DFT results

Mo2N (101) on hexagonal CuAlO2 (11-20) by r2SCAN+rVV10 (remark: this method failed a lab check: work of separation) => work per unit area to separate the interface into two free surfaces 2.44 J m⁻²